r2SCAN run on Mg2ZnCd2O5 in #8 finished: volume of the conventional unit cell = 269.5 Å³, number of formula units Z = 2
PET-MAD-S 1.6 (machine-learned potential) run on Zr2Ga in #140 finished: cell volume V (Z = 4) = 246.9 Å³
HSE06 run on TiWCoPt in #47 finished: cell volume = 55.63 Å³, number of formula units Z = 1
r2SCAN+U run on Ba8ScCr7F40 in #1 finished: unit cell volume (Z = 1) = 788.5 Å³
r2SCAN run on CsRbV2N4 in #216 finished: unit cell volume = 569.5 Å³, number of atoms in the cell = 32
PBE run on GaScO3 in #161 finished: unit cell volume (hexagonal axes, Z = 6) = 330.6 Å³, volume per atom = 11.02 Å³
r2SCAN run on BaPd2Ge2 in I4/mmm finished: unit cell volume = 224.0 Å³, number of atoms in the cell = 10, volume per atom = 22.40 Å³
PBEsol run on Pd2AuCuSn4 in #164 finished: unit-cell volume = 159.5 Å³, number of formula units Z = 1
PBE+D3(BJ) run on rock-salt CuI finished: unit cell volume (Z = 4) = 179.6 Å³
r2SCAN+rVV10 run on C12H11Cl3CoN6 in #2 finished: unit cell volume (Z = 2) = 760.4 Å³
r2SCAN+rVV10 run on C11H6As2Fe3O9 in Cmc21 finished: cell volume V = 1650 Å³, number of atoms in the cell = 124
r2SCAN run on Mg4V2O9 in #165 finished: unit cell volume (Z = 2) = 297.3 Å³
r2SCAN run on Ag in Fm-3m finished: unit cell volume (4 atoms) = 69.43 Å³, volume per atom = 17.36 Å³
PBEsol run on PdPtSe2S2 in #2 finished: unit cell volume = 251.7 Å³, number of atoms in the cell = 12, volume per atom = 20.98 Å³
LDA run on SnGe5 in #119 finished: cell volume V = 283.2 Å³, number of formula units Z = 2, volume per atom = 23.60 Å³
PET-OMat-S (machine-learned potential) run on ε-Ag3Sn in #59 finished: unit cell volume (8 atoms) = 155.7 Å³
r2SCAN+rVV10 run on C9H13NO2S in P21 finished: unit cell volume = 460.7 Å³, number of formula units Z = 2
r2SCAN+rVV10 run on Na4BaTe2 in #11 finished: unit-cell volume = 1552 Å³, number of formula units Z = 6, volume per atom = 36.95 Å³
PBEsol run on Ba2BiO6 in #225 finished: unit cell volume (Z = 4) = 570.4 Å³
PBEsol run on Zr3Mo2N5 in #166 finished: cell volume (hexagonal axes, 30 atoms) = 329.1 Å³, volume per atom = 10.97 Å³
r2SCAN+rVV10 run on Ac in Fm-3m finished: unit cell volume (4 atoms) = 179.4 Å³
PBE run on CaOsS3 in #140 finished: cell volume V = 383.6 Å³, number of formula units Z = 4
LDA run on Ga2Al2P3Sb in #156 finished: cell volume V = 173.9 Å³, number of formula units Z = 1
r2SCAN run on Cs2VF6 in #63 finished: cell volume V (Z = 4) = 657.4 Å³